[DFT-r2SCAN] Ga3La2NiPt4 (space group P-4m2, No. 115): Fermi-level density of states g(EF) in the presence of SOC = 0.52 per eV per atom
[DFT-r2SCAN] Pd12PtZn3 (space group P4/mmm, No. 123): Fermi-level density of states g(EF) in the presence of SOC = 1.20 per eV per atom
[DFT-r2SCAN] Ca2Ga3Pd4Sn (space group P-4m2, No. 115): Fermi-level density of states g(EF) in the presence of SOC = 0.47 per eV per atom
[DFT-r2SCAN] Au8Bi3Sr (space group P3m1, No. 156): Fermi-level density of states g(EF) in the presence of SOC = 0.27 per eV per atom
[DFT-r2SCAN] Au11MgSr (space group C2/m, No. 12): Fermi-level density of states g(EF) in the presence of SOC = 0.25 per eV per atom
[DFT-r2SCAN] DyIr2Si2 (space group P4/nmm): Fermi-level density of states g(EF) in the presence of SOC = 0.44 per eV per atom
[DFT-r2SCAN] Pd3SnY4 (space group Pmm2, No. 25): Fermi-level density of states g(EF) in the presence of SOC = 0.75 per eV per atom
[r2SCAN+rVV10] MnSn2Te4 (space group C2/m, No. 12): Fermi-level density of states g(EF) in the presence of SOC = 0.34 per eV per atom
[DFT-r2SCAN] Ga2Sn2Ti5 (space group P21/c, No. 14): Fermi-level density of states g(EF) in the presence of SOC = 0.65 per eV per atom
[DFT-r2SCAN] FeIr6Ti5 (space group Immm, No. 71): Fermi-level density of states g(EF) in the presence of SOC = 0.47 per eV per atom, binding energy per atom relative to free atoms (SOC included) = 6.37 eV per atom
[DFT-r2SCAN] C3P3Ta2V4 (space group C2/c, No. 15): Fermi-level density of states g(EF) in the presence of SOC = 0.43 per eV per atom, binding energy per atom relative to free atoms (SOC included) = 6.33 eV per atom
[DFT-r2SCAN] GdTl (space group P4/mmm, No. 123): Fermi-level density of states g(EF) in the presence of SOC = 0.57 per eV per atom